{"formula": "Pt5PdGe3", "sg": "#38", "xc": "PET-MAD-S 1.6 (machine-learned potential)", "unit-cell volume (Z = 2) [Å³]": 280.7}
{"formula": "ZnPd3Y2Si4", "sg": "#115", "xc": "hybrid DFT (HSE06)", "conventional cell volume [Å³]": 170.3, "number of formula units Z": 1}
{"formula": "Cd3STe2", "sg": "#156", "xc": "GAM", "unit cell volume [Å³]": 414.1, "number of atoms in the cell": 12}
{"formula": "Re4SrP2", "sg": "#65", "xc": "DFT (r2SCAN)", "conventional cell volume [Å³]": 236.6, "number of atoms in the cell": 14}
{"formula": "ordered Ba0.5Ca0.5Eu2", "sg": "#123", "xc": "SevenNet-0 (machine-learned potential)", "volume of the unit cell [Å³]": 281.7, "number of atoms in the cell": 6}
{"formula": "Sr6PdZn", "sg": "P-31c", "xc": "DFT (r2SCAN)", "unit cell volume (16 atoms) [Å³]": 730.1}
{"formula": "YbSr3S4", "sg": "#221", "xc": "DFT (r2SCAN)", "volume of the unit cell [Å³]": 210.2, "number of atoms in the cell": 8}
{"formula": "Sc3YP4", "sg": "#65", "xc": "r²SCAN+rVV10", "unit cell volume [Å³]": 315.2, "number of formula units Z": 2}